DFT results

formula; space group; theory; remark; result
monoclinic thallium indium chloride TlInCl6; C2, no. 5; PET-OMat-S+D3(BJ) (machine-learned potential); -; unit cell volume (Z = 2) 441.0 Å³
trigonal calcium magnesium telluride CaMgTe2; P3m1, no. 156; PBEsol; -; "unit cell volume 152.2 Å³; number of formula units Z 1"
rhombohedral lead bismuth titanium oxide PbBi2TiO6; R3, no. 146; HSE06; -; "unit-cell volume (hexagonal axes, 30 atoms) 467.7 Å³; volume per atom 15.59 Å³"
BaNCTeCl; P21/m; PET-OMat-S (machine-learned potential); -; "unit-cell volume 282.2 Å³; number of atoms in the cell 10"
monoclinic lithium cobalt oxide LiCo2O4; P2/m, no. 10; SevenNet-0 (machine-learned potential); -; "volume of the unit cell 66.86 Å³; number of formula units Z 1"
hexagonal plutonium silicide PuSi2; P6/mmm, no. 191; PBEsol; not the ground state; "unit cell volume 53.34 Å³; number of atoms in the cell 3; volume per atom 17.78 Å³"
Ga4BiAs3; P-43m; HSE06+D3; -; volume of the conventional unit cell (Z = 1) 191.8 Å³
Cs2Pb2Cl5F; Amm2; PBE; -; unit cell volume (Z = 2) 686.0 Å³